Calculated properties

| crystal | symmetry | system | theory | result |
|---|---|---|---|---|
| CaSc₃O₃N | Pm3̄m, cubic | - | DFT (r2SCAN) | minimum plasma energy over polarizations 5.52 eV; intermediate-to-maximum principal plasma frequency ratio 1; solar absorptance of a flat surface 25 %; visible light transmission (VLT) at 10 nm film thickness 91 %; plasmonic quality factor −ε<sub>1</sub>/ε<sub>2</sub> at 633 nm 6.55; spectral reflectance at 633 nm 89 % |
| magnesium hafnium sulfide MgHf<sub>4</sub>S<sub>8</sub> | F-43m | - | r²SCAN+rVV10 | minimum plasma energy over polarizations 2.91 eV; intermediate-to-maximum principal plasma frequency ratio 1; solar absorptance of a flat surface 72 %; visible light transmission (VLT) at 200 nm film thickness 37 %; plasmonic quality factor −ε<sub>1</sub>/ε<sub>2</sub> at 555 nm 0.00; spectral reflectance at 555 nm 18 % |
| yttrium bismuth oxide Y<sub>2</sub>BiO<sub>2</sub> | I4/mmm | - | r²SCAN+rVV10 | minimum plasma energy over polarizations 0.29 eV; intermediate-to-maximum principal plasma frequency ratio 1; solar absorptance of a flat surface 45 %; visible light transmission (VLT) at 10 nm film thickness 95 %; plasmonic quality factor −ε<sub>1</sub>/ε<sub>2</sub> at 633 nm 0.00; spectral reflectance at 633 nm 65 % |
| K3Mo2O7 | I4/mmm | - | r²SCAN+rVV10 | minimum plasma energy over polarizations 0.42 eV; intermediate-to-maximum principal plasma frequency ratio 1; solar absorptance of a flat surface 67 %; visible light transmission (VLT) at 10 nm film thickness 94 %; plasmonic quality factor −ε<sub>1</sub>/ε<sub>2</sub> at 633 nm 0.00; spectral reflectance at 633 nm 10 % |
| yttrium manganese telluride Y<sub>2</sub>MnTe<sub>7</sub> | Cmcm | - | r²SCAN+rVV10 | minimum plasma energy over polarizations 0.04 eV; intermediate-to-maximum principal plasma frequency ratio 1; solar absorptance of a flat surface 46 %; visible light transmission (VLT) at 10 nm film thickness 70 %; plasmonic quality factor −ε<sub>1</sub>/ε<sub>2</sub> at 633 nm 0.00; spectral reflectance at 633 nm 56 % |
| P<sub>2</sub>Se<sub>7</sub>Tb<sub>8</sub> | P-31m | - | DFT (r2SCAN) | minimum plasma energy over polarizations 2.24 eV; intermediate-to-maximum principal plasma frequency ratio 1; solar absorptance of a flat surface 55 %; visible light transmission (VLT) at 200 nm film thickness 21 %; plasmonic quality factor −ε<sub>1</sub>/ε<sub>2</sub> at 555 nm 0.00; spectral reflectance at 555 nm 10 % |
| Li<sub>3</sub>N<sub>6</sub>O<sub>10</sub>Y<sub>13</sub> | R3m | - | DFT (r2SCAN) | minimum plasma energy over polarizations 0.00 eV; intermediate-to-maximum principal plasma frequency ratio 1; solar absorptance of a flat surface 47 %; visible light transmission (VLT) at 10 nm film thickness 96 %; plasmonic quality factor −ε<sub>1</sub>/ε<sub>2</sub> at 633 nm 2.12; spectral reflectance at 633 nm 42 % |
| CaNbO3 | Pnma | wavelength: 633, thickness: 10 | DFT (r2SCAN) | minimum plasma energy over polarizations 3.29 eV; intermediate-to-maximum principal plasma frequency ratio 0.97; width of the transparency window above the lowest plasmon 2.61 eV; spectral reflectance at 633 nm 44 %; plasmonic quality factor −ε<sub>1</sub>/ε<sub>2</sub> at 633 nm 1.05; CIE 1976 lightness (L*) 41 |